## monoclinic CuAl7 (C2/m)
AM05 results
cell volume V (Z = 2): 246.2 Å³
volume per atom: 15.38 Å³

## Cs6MnFeO5 (Cm)
PBE+U results
cell volume V (Z = 2): 717.3 Å³

## In3S (R-3m)
r2SCAN+rVV10 results
cell volume V (hexagonal axes): 295.6 Å³
number of formula units Z: 3

## MnCo4Ni2 (Cm)
PET-OMat-S (machine-learned potential) results
cell volume V: 151.3 Å³
number of atoms in the cell: 14

## hexagonal SrMn9P5 (P6_3/mmc)
GGA-PBE results
cell volume V (Z = 2): 402.0 Å³

## CuGaF4 (R-3m)
GGA-PBE results
cell volume V (hexagonal axes): 208.9 Å³
number of atoms in the cell: 18
volume per atom: 11.61 Å³

## hexagonal V2CrB6 (P6/mmm)
GGA-PBEsol results
cell volume V: 68.31 Å³
number of formula units Z: 1

## alpha-quartz GeO2 (P3121)
GGA-PBE results
cell volume V: 129.0 Å³
number of atoms in the cell: 9
volume per atom: 14.34 Å³

## RbTl2UBr6 (R3)
r2SCAN+U results
cell volume V (hexagonal axes, 30 atoms): 1253 Å³
volume per atom: 41.77 Å³

## cubic Gd3SnB (Pm-3m)
r²SCAN results
cell volume V (Z = 1): 129.6 Å³
volume per atom: 25.91 Å³

## monoclinic InGaAl2N4 (Pm)
r²SCAN results
cell volume V: 94.94 Å³
number of formula units Z: 1

## NbMo3S2Se6 (P3m1)
HSE06+D3(BJ) results
cell volume V: 223.2 Å³
number of formula units Z: 1